{"formula": "monoclinic Fe2IrI8", "sg": "Cm, #8", "xc": "r2SCAN+U+rVV10", "formation energy relative to the convex hull [meV atom⁻¹]": 105, "mass density [g cm⁻³]": 5.47, "ΔE_f with SOC [eV per atom]": -0.187}
{"formula": "triclinic Na4In4As3P", "sg": "P1, #1", "xc": "DFT-r2SCAN", "remark": "doubtful", "m_e* [mₑ]": 0.13}